Simulation summary

Cs2Li14Pb3O14 [Immm], holes / r²SCAN + spin-orbit coupling / Seebeck coefficient at 600 K (doping 1e+18 per cm³) 803 μV/K / Seebeck coefficient at 600 K (doping 1e+19 per cm³) 605 μV/K / Seebeck coefficient at 600 K (doping 1e+20 per cm³) 407 μV/K / Seebeck coefficient at 600 K (doping 1e+21 per cm³) 217 μV/K
C24H16Mo3N4O9 [C2] / r²SCAN+rVV10 / energy above hull 193 meV/atom / cohesive energy 5.52 eV/atom / density 2.06 g/cm³
C15H14N3O2Pd [P-1] / r²SCAN+rVV10 / hole mass (at 2° from [101]) 4.3 m_e / hole mass (at 31° from the normal to the bc plane) 28 m_e
uranophane (CaU2Si2O10(OH)2·5H2O) [P21] / r2SCAN / electron mass (along b) 15 m_e
KCuPdS5 [P21/m] / r²SCAN+rVV10 / density 3.70 g/cm³ / energy above competing phases -28 meV/atom / cohesive energy 3.65 eV/atom
Au2S [Pn-3m], electron transport / HSE06 + spin-orbit coupling / Seebeck coefficient at 300 K (doping 1e+18 per cm³) -379 μV/K / Seebeck coefficient at 300 K (doping 1e+19 per cm³) -193 μV/K / Seebeck coefficient at 300 K (doping 1e+20 per cm³) -63 μV/K
Lu4Zr3O12 [P1] / r2SCAN / band edge's slope at 300 K (valence edge at a fixed lattice) 0.38 meV/K / band edge's zero point shift (valence edge at a fixed lattice) 424 meV / band edge's shift at 300 K (valence edge at a fixed lattice) 487 meV
Hf5AuSb3 [P63/mcm] / r2SCAN / mean Bader basin volume (Hf) 16.1 Å³ / mean Bader basin volume (Au) 23.0 Å³ / mean Bader basin volume (Sb) 28.1 Å³